Simulation summary

Within r²SCAN, MoCo3Ni3 [P21/m] (remark: the magnetic order is undecided) is found to have a magnetic moment of 5.26 μB per formula unit.
Within r²SCAN, La3SnN [P63/mmc] is found to have a total magnetic moment of 1.41 μB/formula unit.
Within PBE0, MgAl2O4 spinel [Fd-3m] is found to have a total magnetic moment of 0.00 μB per formula unit.
Zr2Ti7O9 [P-62m] was studied in GGA-PBE, where its magnetic moment per formula unit equals 0.00 μB.
Within GGA-PBE, Sc3Bi [Pm-3m] is found to have a total magnetic moment of 2.2 μB per formula unit.
Within r²SCAN, Zr5NbC5 [C2/m] is found to have a magnetic moment of 0.00 μB per formula unit.
FeRh4ZnSnPb [I-4m2] was studied in vdW-DF-cx (remark: another spin order may be lower), where its magnetic moment equals 3.95 μB/formula unit.
Within DFT-LDA, RuS2 [P-3m1] is found to have a total spin moment of 0.00 μB per formula unit.
Dy2Mn3Co7 [P-3m1] was studied in r²SCAN (remark: 4f moments left out; the magnetic order is undecided), where its magnetic moment equals 22.07 μB/formula unit.
Li2CaTiO4 [I-42m] was studied in r²SCAN, where its total spin moment equals 0.00 μB per formula unit.
Cr5B4C2 [Cmmm] was studied in GGA-PBE, where its total spin moment equals 0.00 μB per formula unit.
Within r2SCANh, Nd2Ir2O7 [Fd-3m] (remark: 4f moments left out; the magnetic order is undecided) is found to have a net moment of 0.00 μB/formula unit.